Calculated properties

We ran r2SCAN on Co5Pt4 in I4/mmm and found that its DOS at the Fermi level (SOC included) is 0.63 per eV per atom and its cohesive energy including spin-orbit coupling is 4.92 eV atom⁻¹.